Simulation summary

| Compound | Space group | Functional | Js [T] | DOS spin polarization at EF [%] |
|---|---|---|---|---|
| tetragonal W2MoCr | P4/mmm, #123 | DFT (r2SCAN) | 0.018 | -12 |
| trigonal NpRh3Zn2 | P-3m1, #164 | DFT (r2SCAN) | 0.40 | 54 |
| Ca3InH2 | Cmcm | DFT (r2SCAN) | 0.079 | -40 |
| orthorhombic NiScPa2S5 | Cmc2_1, #36 | DFT (r2SCAN) | 0.020 | 16 |